We ran r²SCAN on NaAgRhCl₆ (No. 163) and found that its cell volume V (Z = 2) is 406.6 Å³ and its volume per atom is 22.59 Å³. When ScBiS3 (P21/m) is calculated with HSE, the cell volume V (Z = 2) is 261.3 Å³. We ran GGA-PBEsol on Li₇Ni₂ (No. 162) and found that its cell volume V (9 atoms) is 126.0 Å³. When CsZn4P3 (R-3m) is calculated with GGA-PBEsol, the cell volume V (hexagonal axes) is 494.2 Å³ and the number of formula units Z is 3. We ran r²SCAN on Pb₅Ge₂Si₃ (No. 44) and found that its cell volume V is 599.6 Å³ and its number of atoms in the cell is 20. We ran SevenNet-l3i5 (machine-learned potential) on SrCdPb₂S₆ (No. 121) and found that its cell volume V is 561.1 Å³ and its number of formula units Z is 2. We ran HSE on Ca₂Sr₂SiGe (No. 115) and found that its cell volume V is 204.7 Å³ and its number of atoms in the cell is 6. We ran r²SCAN+rVV10 on CaAgBi (No. 62) and found that its cell volume V is 313.6 Å³ and its number of formula units Z is 4. When Ge₂ZrTiO₆ (No. 107) is calculated with GGA-PBEsol, the cell volume V is 264.0 Å³ and the number of formula units Z is 2. We ran r²SCAN+rVV10 on NaPrTe₂ (No. 141) and found that its cell volume V (Z = 4) is 529.9 Å³ and its volume per atom is 33.12 Å³. When YAl2N3 (Amm2) is calculated with PET-OMAD-S (machine-learned potential), the cell volume V (Z = 4) is 296.7 Å³. When VMnGa (No. 107) is calculated with r²SCAN, the cell volume V is 75.14 Å³, the number of formula units Z is 2 and the volume per atom is 12.52 Å³. When Na3Ga2(PO4)2F3 (Cmcm) is calculated with r²SCAN, the cell volume V is 843.8 Å³, the number of formula units Z is 4 and the volume per atom is 11.72 Å³. We ran r²SCAN on Sc₂PtAl₃ (No. 166) and found that its cell volume V (hexagonal axes) is 310.5 Å³, its number of atoms in the cell is 18 and its volume per atom is 17.25 Å³. When SiPtO4 (P2/m) is calculated with r²SCAN-L, the cell volume V is 56.84 Å³ and the number of formula units Z is 1. When Ag₂TiSbSe₄ (No. 74) is calculated with r²SCAN+rVV10, the cell volume V (Z = 4) is 702.7 Å³. We ran PET-MAD-S 1.6 (machine-learned potential) on PbSi₃C₄ (No. 215) and found that its cell volume V (Z = 1) is 96.83 Å³. We ran r²SCAN+rVV10 on stannous sulfide (SnS) (No. 11) and found that its cell volume V (4 atoms) is 96.86 Å³ and its volume per atom is 24.21 Å³. When CaN₈ (No. 139) is calculated with r²SCAN, the cell volume V is 342.9 Å³ and the number of formula units Z is 2. We ran rigid-ion Morse (force field) on ZrGe₂SiO₈ (No. 47) and found that its cell volume V is 120.9 Å³ and its number of atoms in the cell is 12. When Rb3Zn3H2F7 (Pmmm) is calculated with r²SCAN+rVV10, the cell volume V is 201.9 Å³, the number of atoms in the cell is 15 and the volume per atom is 13.46 Å³. When Ca₆Pt₅ (No. 71) is calculated with r²SCAN, the cell volume V (22 atoms) is 499.4 Å³. When BaPb3O4 (Cmmm) is calculated with GGA-PBEsol, the cell volume V is 291.6 Å³, the number of atoms in the cell is 16 and the volume per atom is 18.22 Å³. When Nb2AsP (Pmc21) is calculated with HSE, the cell volume V (8 atoms) is 135.5 Å³.